First-principles data

1. 3R-WSe2 [R3m]: rev-vdW-DF2 volume of the unit cell (hexagonal axes) 185.8 Å³, number of formula units Z 3, volume per atom 20.64 Å³
2. GaVO4 [Cmcm]: PET-OMAD-S (machine-learned potential) cell volume 276.0 Å³, number of formula units Z 4
3. Ca2PtH4 [I4/mmm, No. 139]: B3PW91 cell volume V (Z = 2) 173.7 Å³
4. CaAs2O6 [P-31m]: hybrid DFT (HSE06) cell volume V (9 atoms) 103.2 Å³